{"formula": "tetragonal Rb2Mg2PBi", "sg": "P4mm, #99", "xc": "DFT-PBEsol", "lowest optical phonon at the zone centre (negative if imaginary) [cm⁻¹]": 58.56}
{"formula": "rhombohedral Ga3Al2PAs4", "sg": "R3m, #160", "xc": "DFT-PBEsol", "hole mass (harmonic mean over directions) [m_e]": 0.155}
{"formula": "orthorhombic dysprosium aluminate", "case": "600 K", "xc": "DFT-r2SCAN", "frequency below which heat is carried (50%) [cm-1]": 73, "frequency below which heat is carried (90%) [cm-1]": 412}
{"formula": "monoclinic IrSiSe", "sg": "P21/c, #14", "xc": "DFT-PBEsol", "remark": "doubtful: two programs disagree under PBEsol", "hole mass (harmonic mean over directions) [m_e]": 0.332}
{"formula": "tetragonal Zr4CuZn", "sg": "P4/mcc, #124", "xc": "DFT-r2SCAN", "mean Bader charge (Zr) [e]": 0.65, "mean Bader charge (Cu) [e]": -1.30, "mean Bader charge (Zn) [e]": -1.20}
{"formula": "α-BaZrP2O8", "xc": "DFT-PBEsol", "remark": "doubtful", "electron effective mass [electron masses]": 1.55}
{"formula": "rhombohedral Sc3AlO6", "sg": "R-3, #148", "case": "Br atom occupying an O lattice site (BrO) (site 2 of 2), 1 out of 24", "xc": "DFT-HSE06", "lattice constant a [Å]": 8.767, "lattice constant c [Å]": 10.21, "mean distance from the doped site to its 4 nearest neighbours [Å]": 2.590, "change in volume per atom [%]": 3.176}
{"formula": "orthorhombic SrCo2Sn8(001) slab", "sg": "Cccm, #66", "case": "terminated by half a layer of Sr2Sn2 over Sn", "xc": "DFT-r2SCAN", "tensile surface stress averaged over directions [N/m]": 0.7}
{"formula": "Ge(111) with a Pt5Ga3 overlayer", "xc": "DFT-r2SCAN", "interface energy [J/m²]": 0.34}
{"formula": "K4BN2Cl", "sg": "P321", "xc": "DFT-r2SCAN", "density [g/cm³]": 1.93, "energy above competing phases [meV/atom]": 53, "cohesive energy [eV/atom]": 3.49}
{"formula": "orthorhombic La3CuAu2", "sg": "Cmmm, #65", "xc": "DFT-r2SCAN", "electrons per atom (filled shells, Au 5d)": 9.5, "band centre from the Fermi level (filled shells, Au 5d) [eV]": -4.91}
{"formula": "trigonal AlInW2O8", "sg": "P-3m1, #164", "xc": "DFT-PBEsol", "remark": "doubtful", "electron effective mass [electron masses]": 2.34}
{"formula": "monoclinic InAlSnF6", "sg": "Cm, #8", "case": "holes", "xc": "r2SCAN + SOC", "highest power factor over relaxation time (300 K) [×10¹⁰ W/(m K² s)]": 17, "highest power factor over relaxation time (600 K) [×10¹⁰ W/(m K² s)]": 18, "highest power factor over relaxation time (900 K) [×10¹⁰ W/(m K² s)]": 16}
{"formula": "monoclinic ScZr2Te4", "sg": "C2/m, #12", "xc": "r2SCAN+rVV10", "reflectance (450 nm) [%]": 33, "reflectance (550 nm) [%]": 34, "reflectance (633 nm) [%]": 31, "reflectance (650 nm) [%]": 30}
{"formula": "Sc4NiRh2Au", "sg": "R-3m", "xc": "DFT-r2SCAN", "nearest neighbours (Sc–Ni) [Å]": 2.71, "nearest neighbours (Sc–Rh) [Å]": 2.71, "nearest neighbours (Sc–Au) [Å]": 2.84}
{"formula": "rhombohedral MgHgF6", "sg": "R-3, #148", "xc": "DFT-r2SCAN", "energy above hull [meV/atom]": 103, "cohesive energy [eV/atom]": 2.93, "density [g/cm³]": 5.39, "formation energy with spin-orbit coupling [eV/atom]": -2.016}
{"formula": "monoclinic YAg2SnS4", "sg": "P2/m, #10", "xc": "DFT-r2SCAN", "interband ε2 (0.5 eV)": 0.00, "interband ε2 (0.75 eV)": 0.01, "interband ε2 (1 eV)": 0.63, "interband ε2 (1.25 eV)": 1.4, "interband ε2 (1.5 eV)": 1.8, "interband ε2 (2 eV)": 7.5}
{"formula": "C12H16N4Na", "sg": "C2/c", "xc": "r2SCAN+rVV10", "elastic constant (C11) [GPa]": 17.0, "elastic constant (C12) [GPa]": 9.8, "elastic constant (C13) [GPa]": 9.9, "elastic constant (C22) [GPa]": 18.8, "elastic constant (C23) [GPa]": 8.9, "elastic constant (C33) [GPa]": 14.2}
{"formula": "LiYSiO4", "sg": "P21/c", "case": "holes", "xc": "HSE06 + SOC", "Seebeck coefficient at 900 K (doping 1e+18 per cm³) [μV/K]": 807, "Seebeck coefficient at 900 K (doping 1e+19 per cm³) [μV/K]": 609, "Seebeck coefficient at 900 K (doping 1e+20 per cm³) [μV/K]": 411, "Seebeck coefficient at 900 K (doping 1e+21 per cm³) [μV/K]": 223}
{"formula": "LiBiS2", "sg": "Pnma", "xc": "DFT-r2SCAN", "computed band gap [eV]": 1.9}
{"formula": "AgI(110) on top of NaH(100)", "xc": "r2SCAN+rVV10 with HSE06 band edges", "valence offset (film less substrate) [eV]": 0.854, "conduction offset (film less substrate) [eV]": -1.77}
{"formula": "monoclinic SrP2", "sg": "P21/c, #14", "xc": "HSE06 + SOC", "undoped Seebeck coefficient (900 K) [μV/K]": -198}
{"formula": "orthorhombic Ga2TaSbO8", "sg": "Cmmm, #65", "case": "at 3 gigapascals", "xc": "DFT-HSE06", "longest distance from Ga to its first shell of neighbours [Å]": 2.008, "change in volume [%]": -1.392}
{"formula": "tetragonal BaIrAl6", "sg": "P4/mmm, #123", "xc": "DFT-r2SCAN", "volume [Å³ per atom]": 21}
{"formula": "YAgSeS", "sg": "P21", "xc": "DFT-r2SCAN", "powder d [pm/V]": 6.81, "largest d with pump and harmonic polarised alike [pm/V]": 11.7, "Miller ratio [pm/V]": 0.026}
{"formula": "orthorhombic PtAg2Zn3", "sg": "Cmmm, #65", "xc": "DFT-r2SCAN", "states at the Fermi level per eV per atom of its element (Pt 5d)": 0.25, "states at the Fermi level per eV per atom of its element (Ag 4d)": 0.043, "states at the Fermi level per eV per atom of its element (Zn 3d)": 0.006}
{"formula": "corundum aluminium oxide", "case": "interstitial Cr (Cr(i)) diffusion, q = +3, unpaired electrons: 3", "xc": "DFT-r2SCAN", "remark": "1 of the search's elastic bands or relaxations gave no result, which could hide a lower path", "migration barrier (along [0 0 1]) [eV]": 3.34, "upper bound on the migration barrier (in all three dimensions) [eV]": 3.79}
{"formula": "monoclinic Bi4MnSe7", "sg": "C2/m, #12", "xc": "r2SCAN+rVV10", "bulk over shear modulus": 1.84, "longitudinal sound speed [km/s]": 3.08, "transverse sound speed [km/s]": 1.73, "mean sound speed [km/s]": 1.92, "Debye temperature [K]": 190, "minimum lattice thermal conductivity [W/(m K)]": 0.40}
{"formula": "Ca2H3I", "sg": "P-3m1", "xc": "r2SCAN+rVV10", "magnetic moment [μB per atom]": 0.0}
{"formula": "LiFe2Rh2IrO8", "sg": "P43212", "case": "(110) surface", "xc": "r2SCAN+U", "surface energy [J/m²]": 1.5}
{"formula": "BaCu2F8", "sg": "P-1", "xc": "DFT-r2SCAN", "electron density of states mass [m_e]": 8.3, "effective density of conduction states at 300 K [per cm³]": 6e+20, "distance to the next conduction band of its spin [eV]": 0.05, "hole mass [m_e]": 5.2, "hole density of states mass [m_e]": 6.1, "effective density of valence states at 300 K [per cm³]": 3.8e+20}
{"formula": "monoclinic hafnium dioxide", "case": "vacancy-mediated O self-diffusion, q = +2", "xc": "DFT-HSE06", "remark": "not checked against measurements", "migration barrier (one hop, over the second shortest distance, 2.57 Å) [eV]": 0.91}